Ba3SrMg4 (P4/mmm), +3% uniaxial strain along [001]
functional: r2SCAN+D4
D(E) averaged from about 0.2 eV below to about 0.2 eV above EF: 0.846 states/eV per atom

ordered Cd0.5Mg0.5Se (P4/mmm, #123), fixed CdMgS2 cell
functional: MS2
D(E) averaged from about 0.2 eV below to about 0.2 eV above EF: 0.090 states/eV per atom

YPt2P2 (P4/nmm, #129)
functional: PBEsol
D(E) averaged from about 0.2 eV below to about 0.2 eV above EF: 0.239 states/eV per atom

HfPdAgZn (F-43m, #216)
functional: r2SCAN+rVV10
D(E) averaged from about 0.2 eV below to about 0.2 eV above EF: 0.571 states/eV per atom
mean Fermi velocity ⟨vF⟩: 5.001 10⁵ m/s

Zr3Te4 (R-3m)
functional: HSE06
D(E) averaged from about 0.2 eV below to about 0.2 eV above EF: 0.601 states/eV per atom

Ir2AlGa (Fm-3m), on the lattice of Ir2ZnGa
functional: HSE06
D(E) averaged from about 0.2 eV below to about 0.2 eV above EF: 0.181 states/eV per atom
mean Fermi velocity ⟨vF⟩: 5.770 10⁵ m/s

Nb4N5 (I4/m)
functional: LDA (VWN)
D(E) averaged from about 0.2 eV below to about 0.2 eV above EF: 0.218 states/eV per atom

(11-20)-oriented FeCo6Pd surface (P3m1, #156), 3.8 Å thick
functional: HSE06
remark: doubtful: the run may have ended in a false, metastable or unconverged electronic or spin state
D(E) averaged from about 0.2 eV below to about 0.2 eV above EF: 0.138 states/eV per atom
spin polarization ratio near the Fermi energy: 19.77 %

Rh2CuAl (Fm-3m, #225)
functional: WC
D(E) averaged from about 0.2 eV below to about 0.2 eV above EF: 0.998 states/eV per atom
mean Fermi velocity ⟨vF⟩: 3.433 10⁵ m/s

(100)-oriented AgAl surface (P4/mmm, #123), 4.3 Å thick
functional: r2SCAN
D(E) averaged from about 0.2 eV below to about 0.2 eV above EF: 0.357 states/eV per atom

MnFe (P-6m2, #187)
functional: r2SCAN
D(E) averaged from about 0.2 eV below to about 0.2 eV above EF: 1.112 states/eV per atom
mean Fermi velocity ⟨vF⟩: 3.596 10⁵ m/s
GH: 171.3 GPa
modulus of elasticity (Hill average): 435.5 GPa
elastic stiffness coefficient c11: 532.8 GPa
elastic stiffness coefficient c12: 236.9 GPa

Au2HgPbTe4 (I-42m, #121)
functional: OFR2
D(E) averaged from about 0.2 eV below to about 0.2 eV above EF: 0.367 states/eV per atom

MnAl (Pm-3m, #221), under biaxial strain of +2.4% in the (001) plane, other dimensions fixed
functional: HSE06
D(E) averaged from about 0.2 eV below to about 0.2 eV above EF: 0.317 states/eV per atom
spin polarization ratio near the Fermi energy: -55.63 %
max. atomic spin moment ms: 3.987 μB
expt.: unstrained MnAl (τ, P4/mmm): ordered moment 1.94 μB (for Mn)

Zr6AgSn (Pm-3)
functional: AM05
D(E) averaged from about 0.2 eV below to about 0.2 eV above EF: 0.667 states/eV per atom

Nb2IrPd (P4/mmm), (110) surface, 7.9 Å film
functional: HSE06
D(E) averaged from about 0.2 eV below to about 0.2 eV above EF: 0.589 states/eV per atom

Zr3S5Te (P3m1, #156), uniaxial [11-20] strain of +1.5%
functional: LDA+SOC
D(E) averaged from about 0.2 eV below to about 0.2 eV above EF: 0.210 states/eV per atom

HfRuCoAl (F-43m, #216), fixed HfRuIrAl cell
functional: HLE17
remark: doubtful: the cells may be in different spin or electronic states, so their differences needn't come from the stated change
D(E) averaged from about 0.2 eV below to about 0.2 eV above EF: 0.299 states/eV per atom

(11-20)-oriented Fe2Si surface (P-3m1, #164), 7.8 Å thick
functional: PBEsol
D(E) averaged from about 0.2 eV below to about 0.2 eV above EF: 0.958 states/eV per atom
spin polarization ratio near the Fermi energy: -4.97 %
max. atomic spin moment ms: 2.470 μB

(10-11)-oriented WRh3 surface (P6_3/mmc, #194), 9.6 Å thick
functional: HSE06
D(E) averaged from about 0.2 eV below to about 0.2 eV above EF: 0.709 states/eV per atom

L12 NiPt3 (Pm-3m, #221)
functional: r2SCAN
D(E) averaged from about 0.2 eV below to about 0.2 eV above EF: 1.327 states/eV per atom
mean Fermi velocity ⟨vF⟩: 3.227 10⁵ m/s
max. atomic spin moment ms: 1.032 μB

Y3PbC (Pm-3m, #221)
functional: PBEsol
D(E) averaged from about 0.2 eV below to about 0.2 eV above EF: 0.447 states/eV per atom

TiReSSe3 (P3m1, #156)
functional: r2SCAN+D3(BJ)+SOC
D(E) averaged from about 0.2 eV below to about 0.2 eV above EF: 0.522 states/eV per atom
max. atomic spin moment ms: 0.573 μB
max. abs. orbital moment on a single atom: 0.142 μB

Zr2Sn (I4/mmm, #139)
functional: LDA
D(E) averaged from about 0.2 eV below to about 0.2 eV above EF: 0.847 states/eV per atom
mean Fermi velocity ⟨vF⟩: 3.138 10⁵ m/s

RuPd2Au6 (Immm, #71)
functional: AM05
remark: doubtful
D(E) averaged from about 0.2 eV below to about 0.2 eV above EF: 0.879 states/eV per atom
max. atomic spin moment ms: 1.642 μB